{"formula": "tetragonal CdHgMg2S4", "sg": "I-42m", "case": "Li_Hg", "xc": "DD-RSH-CAM", "transition level (+/-) above Ev [eV]": 1.02, "transition level (+/-) below Ec [eV]": 2.25}
{"formula": "orthorhombic ordered Mg0.5Zn0.5Se", "sg": "Pmn21", "case": "V_Mg", "xc": "r2SCAN+rVV10 with HSE06 band edges", "double acceptor level (-/2-) above Ev [eV]": 1.50, "double acceptor level (-/2-) below Ec [eV]": 1.48}
{"formula": "anti-bixbyite Mg3N2", "case": "Li_Mg", "xc": "HSE", "remark": "further charges may be stable", "acceptor level (0/-) above Ev [eV]": 0.71, "acceptor level (0/-) below Ec [eV]": 2.04}
{"formula": "InGa2Te3", "sg": "C2/m", "case": "In vacancy", "xc": "r2SCAN+rVV10 with HSE06 band edges", "remark": "further charges may be stable", "acceptor level (0/-) above Ev [eV]": 0.07, "acceptor level (0/-) below Ec [eV]": 1.54, "transition level (-/3-) above Ev [eV]": 1.40, "transition level (-/3-) below Ec [eV]": 0.22}
{"formula": "wurtzite ZnS", "case": "Al_Zn", "experimental value": "ZnS (phase not stated): defect level below the conduction band = 180 meV (for Al, donor)", "xc": "r2SCAN with HSE06 band edges", "donor level (+/0) above Ev [eV]": 3.40, "donor level (+/0) below Ec [eV]": 0.04}
{"formula": "beta-SiC", "case": "Be_Si", "experimental value": "SiC (6H, P63mc): defect level above the valence band = 320 meV (for Be, acceptor), defect level above the valence band = 0.6 eV (for Be, acceptor, second level, thermal ionisation); SiC (phase not stated): defect level above the valence band = 0.42 eV (for Be, acceptor, first of two levels, simplified model analysis, Hall measurements), defect level above the valence band = 0.42 eV (for Be, Hall mobility, acceptor, one of two levels of double acceptor, simplified analysis, Hall measurements)", "xc": "HSE", "acceptor level (0/-) above Ev [eV]": 0.43, "acceptor level (0/-) below Ec [eV]": 1.79, "double acceptor level (-/2-) above Ev [eV]": 1.22, "double acceptor level (-/2-) below Ec [eV]": 1.00}
{"formula": "Ruddlesden-Popper Al2La2SrO7", "case": "N_O, on the 4e position, fractional coordinates 0, 0, 0.3", "xc": "DD-RSH-CAM", "remark": "further charges may be stable", "transition level (3+/0) above Ev [eV]": 2.04, "transition level (3+/0) below Ec [eV]": 3.59, "acceptor level (0/-) above Ev [eV]": 2.81, "acceptor level (0/-) below Ec [eV]": 2.82}
{"formula": "orthorhombic CaB4O7", "sg": "Pmn21", "case": "V_O, Wyckoff position 2a (0, 0.78, 0.6)", "xc": "r2SCAN with HSE06 band edges", "transition level (2+/0) above Ev [eV]": 3.96, "transition level (2+/0) below Ec [eV]": 4.62, "acceptor level (0/-) above Ev [eV]": 5.85, "acceptor level (0/-) below Ec [eV]": 2.74, "double acceptor level (-/2-) above Ev [eV]": 6.26, "double acceptor level (-/2-) below Ec [eV]": 2.33}